First-principles data

According to TPSS, white tin (Sn) (-3.6% uniaxial strain along [100], other dimensions held) (remark: doubtful) has an energy relative to the unstrained cell of 6.877 meV/atom.
At the HSE06 level, Fe2P-type Pd<sub>2</sub>Si (remark: without LO-TO splitting) shows a top optical phonon of 356 cm⁻¹.
According to r2SCAN+rVV10 with HSE06 band edges, Fe<sub>In</sub> in ordered In<sub>0.5</sub>Al<sub>0.5</sub>As [R3m] (in the growth that favours it most) has a formation energy with Fermi level in mid gap of 0.91 eV.
At the HSE06 level, C<sub>O</sub> in Si<sub>5</sub>O(PO<sub>4</sub>)<sub>6</sub> [R-3] (site 18f at 0.08 0.87 0.14) shows a transition level above valence band (+2/0) of 2.78 eV, a transition level below conduction band (+2/0) of 5.06 eV, a transition level above valence band (0/-1) of 4.53 eV, a transition level below conduction band (0/-1) of 3.31 eV, a transition level above valence band (-1/-2) of 4.59 eV and a transition level below conduction band (-1/-2) of 3.25 eV.
At the r2SCAN level, Ra2GdOsO6 [Fm-3m] shows a mean Bader charge (Ra) of 1.61 e, a mean Bader charge (Gd) of 2.10 e, a mean Bader charge (Os) of 2.32 e and a mean Bader charge (O) of -1.28 e.
According to PET-OMat-S (machine-learned potential), HfTi2Pt4Sb4 [Aem2] has a bulk modulus of 114 GPa.
At the r2SCAN level, BeTl<sub>2</sub>SiTe<sub>4</sub> [Fmm2] shows an energy of formation of -0.3 eV per atom.
According to r2SCAN, barium platinum arsenide (BaPt<sub>4</sub>As<sub>6</sub>) [C2/c] (at 600 K) has a lattice thermal conductivity within one 100 nm grain (a) of 2.9 W/(m K), a lattice thermal conductivity within one 100 nm grain (b) of 3.0 W/(m K) and a lattice thermal conductivity within one 100 nm grain (c) of 2.4 W/(m K).
At the r2SCAN+rVV10 level, amorphous Hf75Si13Ge12 oxide (remark: a learned potential made the glass; this method failed its lab check; its conductivities tend to be low) shows a Allen-Feldman thermal conductivity at 300 K of 0.706 W/(m K) and a thermal diffusivity at 300 K of 0.297 mm²/s.
At the HSE06 level, Mn migration by the interstitial mechanism in ZrO2 [P21/c] (monoclinic, charge +2, unpaired electrons: 3) (remark: If the spin changes on the way, to 5 unpaired electrons, the barrier in r2SCAN could be as low as 2.84 eV; If the spin changes on the way, to 5 unpaired electrons, the barrier in HSE06 could be as low as 2.46 eV) shows a migration barrier (along [1 0 1]) of 3.19 eV.
At the r2SCAN+rVV10 level, wurtz-stannite AgCd<sub>2</sub>GaSe<sub>4</sub> [Pmn2<sub>1</sub>] shows a mean electron mass of 0.11 electron masses.
At the r2SCAN level, Ca<sub>3</sub>Zn<sub>2</sub>Al<sub>4</sub> intermetallic [C2/m] shows an elastic constant (C46) of -7.2 GPa.
At the r2SCAN+rVV10 level, ordered Cs<sub>0.25</sub>Rb<sub>0.5</sub>K<sub>0.25</sub>Br [P2/m] shows a calculated band gap of 4.8 eV.
At the r2SCAN+rVV10 level, C<sub>11</sub>H<sub>10</sub>N<sub>2</sub>O<sub>6</sub> [P-1] shows a hole mass (at 10° from a) of 29 m_e.
At the r2SCAN level, a (111)-oriented surface of scandium carbide (ScC) [Pnma] shows a surface energy of 1.8 J/m².
According to r2SCAN, V<sub>3</sub>Rh<sub>5</sub> intermetallic [Cmmm] has a states at the Fermi level of 0.66 per eV per atom.